r²SCAN gives AlAuGa in F-43m a unit cell volume of 220.1 Å³ and a number of atoms in the cell of 12. r²SCAN predicts that perovskite SrIrO3 in Pnma has a unit cell volume (Z = 4) of 246.0 Å³. r2SCAN+rVV10 gives CsLiZn2Br6 in I4/mcm a unit cell volume of 1385 Å³ and a number of formula units Z of 4. r²SCAN predicts that Cs2Zn(SO4)2·6H2O in P21/c has a unit cell volume of 722.9 Å³ and a number of atoms in the cell of 62. PBEsol gives Ge2Ni4SiSnTi3 in Imm2 a unit cell volume (Z = 2) of 308.6 Å³. PBE predicts that AuCdLa in P-62m has a unit cell volume of 231.1 Å³, a number of atoms in the cell of 9 and a volume per atom of 25.68 Å³. r²SCAN gives BaCuZnAl in R3m a unit cell volume (hexagonal axes, 12 atoms) of 288.1 Å³. PET-OMat-S (machine-learned potential) gives cupric sulfide (CuS) in P63/mmc a unit cell volume of 58.77 Å³, a number of atoms in the cell of 4 and a volume per atom of 14.69 Å³. HSE06 gives Cd2HgC3N6 in C2/m a unit cell volume (24 atoms) of 328.4 Å³. r²SCAN gives tantalum digermanide (TaGe2) in I4/mmm a unit cell volume (Z = 2) of 96.54 Å³. r²SCAN predicts that Br2Li4NNa in R-3m has a unit cell volume (hexagonal axes, Z = 3) of 396.4 Å³. TM predicts that C4HfNbTi2 in Cmmm has a unit cell volume of 175.0 Å³, a number of atoms in the cell of 16 and a volume per atom of 10.94 Å³.